Simulation summary

Crystal & Symmetry & Theory & Remark & E$_{mix}$ (ref. LaSe$_2$ and LaS$_2$, both Immm) [meV per atom] \\
\hline
ordered LaSe$_{0.5}$S$_{1.5}$ & #44 & HSE & doubtful: it includes the strain energy of another functional's geometry & -13.93 \\